DFT results

Crystal & Symmetry & Functional & Result \\
\hline
monoclinic Ca$_2$FeO$_4$ & P2$_1$/c, monoclinic & r2SCAN+U & crystallographic density D$_x$ 3.97 g cm⁻³ \\
monoclinic C$_6$H$_2$O$_2$Cl$_2$ & P2$_1$/c, monoclinic & r2SCAN+D4 & crystallographic density D$_x$ 1.88 g cm⁻³; energy above the lowest-energy combination of other phases 332 meV per atom \\
monoclinic Sr$_2$ZrNbO$_6$ & P2$_1$/c, monoclinic & PBEsol & crystallographic density D$_x$ 5.69 g cm⁻³; electronic density of states at the Fermi level N(E$_F$) 0.24 per eV per atom \\
triclinic CrReO$_4$F$_2$ & P1, triclinic & r2SCAN+U & crystallographic density D$_x$ 5.75 g cm⁻³; energy above the lowest-energy combination of other phases 8 meV per atom \\
CuZnP & P63mc & r²SCAN & crystallographic density D$_x$ 5.55 g cm⁻³; energy above the lowest-energy combination of other phases 24 meV per atom; cohesive energy of the solid 3.10 eV per atom; electronic density of states at the Fermi level N(E$_F$) 0.08 per eV per atom \\
Ca3Ir4Sb4 & I-43m & r²SCAN & crystallographic density D$_x$ 8.86 g cm⁻³; cohesive energy of the solid 4.63 eV per atom; electronic density of states at the Fermi level N(E$_F$) 0.36 per eV per atom \\
tetragonal NaSrSCl & P4/mmm, tetragonal & optB86b-vdW & crystallographic density D$_x$ 2.92 g cm⁻³; energy above the lowest-energy combination of other phases 58 meV per atom \\
Mn2Rh4PbGe & P4/nmm & r²SCAN & crystallographic density D$_x$ 11.19 g cm⁻³; cohesive energy of the solid 4.80 eV per atom; electronic density of states at the Fermi level N(E$_F$) 0.305 per eV per atom \\
hexagonal La$_3$NiPt$_4$ & P$\bar{6}$, hexagonal & r²SCAN & crystallographic density D$_x$ 11.96 g cm⁻³; energy above the lowest-energy combination of other phases 59 meV per atom; cohesive energy of the solid 5.92 eV per atom; electronic density of states at the Fermi level N(E$_F$) 0.44 per eV per atom \\
hexagonal YNb$_3$O$_6$ & P6$_3$22, hexagonal & PBE & crystallographic density D$_x$ 5.86 g cm⁻³; energy above the lowest-energy combination of other phases -16 meV per atom; cohesive energy of the solid 7.11 eV per atom \\
monoclinic Ca$_2$Rh$_2$Be & C2/c, monoclinic & r²SCAN & crystallographic density D$_x$ 5.21 g cm⁻³; cohesive energy of the solid 4.20 eV per atom; electronic density of states at the Fermi level N(E$_F$) 0.38 per eV per atom \\
orthorhombic WMnP & Pnma, orthorhombic & r²SCAN & crystallographic density D$_x$ 10.55 g cm⁻³; cohesive energy of the solid 5.17 eV per atom; electronic density of states at the Fermi level N(E$_F$) 0.373 per eV per atom \\
Ba$_2$FeWO$_6$ double perovskite & Fm$\bar{3}$m, cubic & r2SCAN+U & crystallographic density D$_x$ 7.45 g cm⁻³; energy above the lowest-energy combination of other phases -49 meV per atom \\
triclinic NaLi$_3$WO$_5$ & P$\bar{1}$, triclinic & r²SCAN & crystallographic density D$_x$ 5.25 g cm⁻³; energy above the lowest-energy combination of other phases 12 meV per atom; cohesive energy of the solid 5.13 eV per atom \\
rhombohedral Li$_3$Mo$_2$N$_4$ & R$\bar{3}$m, rhombohedral & r²SCAN & crystallographic density D$_x$ 5.01 g cm⁻³; cohesive energy of the solid 4.55 eV per atom; electronic density of states at the Fermi level N(E$_F$) 0.162 per eV per atom \\
orthorhombic Yb$_2$FeP$_2$ & Ibam, orthorhombic & r²SCAN & crystallographic density D$_x$ 7.70 g cm⁻³; energy above the lowest-energy combination of other phases 70 meV per atom; cohesive energy of the solid 4.21 eV per atom; electronic density of states at the Fermi level N(E$_F$) 0.43 per eV per atom \\